First-principles data

We ran r²SCAN on Y₃Ru₂Ge₇ (#65) and found that its mean interband ε2 from 800 to 2500 nm is 39.
When GePS (Pnna) is calculated with r2SCAN+rVV10, the mean phonon frequency (Ge) is 200 cm-1, the mean phonon frequency (P) is 291 cm-1 and the mean phonon frequency (S) is 250 cm-1.
We ran HSE on the point defect N_Te in Zn₄TeSe₃ (#160) and found that its transition level above valence band (0/-1) is 0.08 eV and its transition level below conduction band (0/-1) is 1.44 eV.
When MgZrCuAu (#216) is calculated with r²SCAN, the colour CIELAB (L*) is 75, the colour CIELAB (a*) is -5, the colour CIELAB (b*) is 9 and the colour CIELAB (C*) is 11.
When C12H8Cl2N4Ni (P21/c) is calculated with r2SCAN+rVV10, the effective density of valence states at 300 K is 3e+20 per cm³, the distance to the next valence band of its spin is 0.00 eV and the distance to the valence top of the other spin is 0.37 eV.
We ran r²SCAN on WFe₄Ni (#216) and found that its reflectance (450 nm) is 55 %, its reflectance (550 nm) is 60 %, its reflectance (633 nm) is 62 % and its reflectance (650 nm) is 63 %.
We ran PET-OMAD-S (machine-learned potential) on InAl₅As₃P₃ (#156) (-3% biaxial strain parallel to (0001), zero out-of-plane strain) (remark: without LO-TO splitting) and found that its highest zone-center phonon is 469 cm⁻¹.
When MnZr(BO₃)₂ (#148) (T = 300 K) is calculated with r2SCAN+U, the cubic forces at classical thermal displacements percent of harmonic is 14, the four phonon percent of heat carrying phonons scattering is 5 and the tunnelling percent of conductivity is 4.